Simulation summary

compound  space group  system  theory  remark  result
Sc2Rh3Zn2  C2/m  -  r²SCAN  -  magnitude of the Zn quadrupole coupling constant 13.3 MHz; highest NQR transition frequency for Zn 3.63 MHz
ZrP2Se6  R3  at 600 K  r²SCAN+rVV10  -  median phonon group velocity (heat-carrying modes, κ_max direction) 1.4 km s⁻¹; median relaxation time τ of the heat carriers in the direction of maximum thermal conductivity 7.5 ps
ThOs2Ge2  I4/mmm  -  r²SCAN  -  number of electrons in occupied 6d states per Th atom 2.7; band center ε_6d − E_F of occupied Th states -2.98 eV; number of electrons in occupied 5f states per Th atom 0.6; band center ε_5f − E_F of occupied Th states -1.93 eV; number of electrons in occupied 5d states per Os atom 7.2; band center ε_5d − E_F of occupied Os states -2.58 eV
Cs2Te5  C2/m  -  WC  -  calculated lowest direct bandgap 0.746 eV
V12NiSi3  Pmmm  neutral vacant silicon site (site 2 of 2), 32-atom cell  GGA-PBEsol  -  density of electronic states g(E) within roughly 0.4 eV on either side of the Fermi level 1.201 states/eV per atom
Y6C2O3N  C2/m  -  r²SCAN  -  bare intraband plasma frequency ħω_p 3.76 eV; minimum principal-axis bare plasma energy ħω_p,min 3.68 eV; lowest plasmon energy ħω_pl 1.31 eV; photon-energy span of the clear window above the plasmon 0.18 eV; absorptance averaged over the solar spectrum in the opaque limit 64 %; T_lum (film thickness 10 nm) 63 %
Mg6Ga5N  R-3c  -  GAM  -  density of electronic states g(E) within roughly 0.4 eV on either side of the Fermi level 0.283 states/eV per atom
ZnAlSbTe  R3m  (11-20) surface, 6.5 Å film  HSE  -  mean distance to the closest neighbouring atom 2.625 Å; slab thickness d between the centres of the outermost atoms 4.898 Å; shortest interatomic distance 2.604 Å
Cu2CdSiSe3Te  Cm  -  HSE  -  lowest ω_opt(Γ) (< 0 if imaginary) 46.95 1/cm
CuI2O6  P21  F substituting for O (site 3 of 6), 1 in 24  r²SCAN+rVV10  doubtful: it includes the strain energy of another functional's geometry  substitution energy E_sub -0.56 eV
YAl  Pm-3m  neutral Al vacancy, 32-atom cell  r²SCAN  -  mean outward relaxation of the nearest neighbours around the defect -0.082 Å; maximum host-atom displacement 0.082 Å
In2SiF6 (0 1 0)  Fmmm  2 F termination above In2SiF2  r²SCAN+rVV10  -  outward displacement of the outermost F atoms relative to the slab centre -0.04 Å
K2CrCl5·H2O  Pnma  -  r²SCAN+U  -  highest lattice vibrational frequency 3498 1/cm; frequency of the uppermost LO branch as q → 0 3498 1/cm; mean vibrational frequency 450 1/cm; Debye temperature from the mean phonon frequency 864 K; largest phonon band gap 1799 1/cm; zero-point energy 83.7 meV atom⁻¹
paralstonite barium calcium carbonate  -  n-type carriers  HSE06+SOC  -  900 K Seebeck coefficient when doped to 1e+18 carriers per cubic centimeter -634 μV/K; 900 K Seebeck coefficient when doped to 1e+19 carriers per cubic centimeter -436 μV/K; 900 K Seebeck coefficient when doped to 1e+20 carriers per cubic centimeter -242 μV/K; 900 K Seebeck coefficient when doped to 1e+21 carriers per cubic centimeter -71 μV/K
Cd2Zn2Te3Se  C2  n-type carriers  r²SCAN+SOC  -  900 K Seebeck coefficient when doped to 1e+18 carriers per cubic centimeter -357 μV/K; 900 K Seebeck coefficient when doped to 1e+19 carriers per cubic centimeter -176 μV/K; 900 K Seebeck coefficient when doped to 1e+20 carriers per cubic centimeter -71 μV/K
Sr8Ca  I4/mmm  -  r²SCAN  -  average atomic basin volume of strontium from Bader analysis 52.4 Å^3; average atomic basin volume of calcium from Bader analysis 78.9 Å^3
Hf4ZrSTe9  Cm  two-dimensional crystal, 2 layers  r²SCAN+D3(BJ)-ATM  -  density of electronic states g(E) within roughly 0.2 eV on either side of the Fermi level 0.147 states/eV per atom
AgCd2GaSe4  I-42m  at 300 K  r²SCAN+rVV10  -  median mean free path of heat-carrying phonons 51 nm; median group velocity v_g of the heat carriers 1.7 km s⁻¹; thermal-conductivity-weighted median phonon lifetime 33 ps
CaFeF5  P2_1/c  -  r²SCAN+U  -  average atomic basin volume of calcium from Bader analysis 11.8 Å^3; average atomic basin volume of iron from Bader analysis 7.2 Å^3; average atomic basin volume of fluorine from Bader analysis 15.9 Å^3
Sc3GaN  Pm-3m  -  r²SCAN+rVV10  -  density ρ 4.38 g/cc; energy relative to competing phases -82 meV atom⁻¹; energy of cohesion 5.42 eV per atom; N(E_F) 0.43 per eV per atom
Tl2F3  C2/m  -  r²SCAN  -  r2SCAN gap without SOC 1.76 eV
Cd2SiS4  I-42m  -  r²SCAN+D3(BJ)-ATM  -  enthalpy of formation -0.86 eV per atom
Sr2Ru7B8  P4_2/m  -  r²SCAN  -  ρ × λ (worst axis) 41.4 ×10⁻¹⁶ Ω m²
Mn2FeGaO6  P1  -  r²SCAN+U  -  effective density of states in the valence band at 300 K 1.1e+20 cm^-3; valence-band separation E_v1 − E_v2 within the VBM spin channel 0.55 eV; energy distance to the opposite-spin VBM 1.31 eV
double perovskite lanthanum magnesium titanate  -  -  Boltzmann equation in the hybrid HSE06  -  off-diagonal share of the lattice thermal conductivity at 300 K in an HSE06 BTE calculation 12.45 %; highest-to-lowest directional ratio of lattice thermal conductivity κ_l at 300 K obtained by solving the BTE with HSE06 1.26; phonon thermal conductivity κ_ph at 300 K in the direction of poorest heat conduction, calculated with HSE06 3.86 W/(m·K); mean frequency-normalised phonon linewidth at 300 K from HSE06 Boltzmann transport 3.12 %; average κ_L at 300 K (HSE06, BTE) 4.36 W/(m·K)
GaSc3N3As  P3m1  -  GGA-PBEsol  -  average volume per atom 15.8 A^3/atom
C15H14ClN5O4  C2/c  -  r²SCAN+rVV10  -  calculated bandgap 2.77 eV
Mg6SnO8  Fm-3m  Li on Mg's site, in the growth that favours it most  r²SCAN with HSE06 band edges  further charges may be stable; The perfect crystal gains by a distortion that a defect or a carrier set off in another calculation, so it is probably unstable at 0 K, and these numbers are for the undistorted form  formation energy in the +1 charge state with the Fermi level at the valence band maximum 2.38 eV; formation energy in the 0 charge state with the Fermi level at the valence band maximum 1.42 eV; formation energy in the -1 charge state with the Fermi level at the valence band maximum 2.76 eV
melt-quenched amorphous In–Ge–Zn–O (24.7 at.% In, 9.4 at.% Ge, 5.1 at.% Zn and 60.9 at.% O)  -  -  r²SCAN with HSE06's shift  a learned potential made the glass  calculated optical gap E_opt from Tauc extrapolation 2.372 eV; refractive index at 633 nm 2.034
PdTe2  P-3m1  -  r²SCAN  -  lowest ω_opt(Γ) (< 0 if imaginary) 76.49 1/cm
Ca14Zn4Al12O35  F23  -  r²SCAN  -  G 53.7 GPa; E 140 GPa; Poisson's ratio (μ) 0.31; density ρ 3.46 g/cc; bulk modulus 120 GPa; A^U 0.02
C6ON4  P21/c  -  r²SCAN+rVV10  -  valence-band separation E_v1 − E_v2 0.00 eV